Simulation summary

crystal & space group & functional & remark & result \\
\hline
tetragonal Li2BaCd4 & I4/mmm & r2SCAN & - & conventional cell volume 345.1 Å³; number of atoms in the cell 14 \\
CoZn2Sn & P42/mnm & PBEsol & - & unit-cell volume (16 atoms) 266.6 Å³ \\
monoclinic InTaO4 & - & vdW-DF3-opt2 & - & unit cell volume (Z = 2) 146.5 Å³ \\
tetragonal Mg2ZrPd & P4/mmm & SevenNet-0 (machine-learned potential) & doubtful: it relaxed to a cell whose proportions differ from the given one's by over 8% & unit-cell volume 75.49 Å³; number of formula units Z 1 \\
CsRbAgInCl6 & F-43m & PET-MAD-S 1.6 (machine-learned potential) & - & unit-cell volume 1148 Å³; number of formula units Z 4; volume per atom 28.69 Å³ \\
gamma′-GaSe & - & HSE06 & - & volume of the unit cell (hexagonal axes) 332.4 Å³; number of formula units Z 6 \\
tetragonal Sr2HfTiO6 & I4/m & PBE & - & unit cell volume 261.6 Å³; number of formula units Z 2 \\
Li2MnAgP2 & P42/mcm & r2SCAN & - & unit-cell volume (Z = 2) 197.6 Å³; volume per atom 16.47 Å³ \\